optB88-vdW predicts that HfO2 (space group Pa-3) has a conventional cell volume of 136.6 Å³ and a number of atoms in the cell of 12.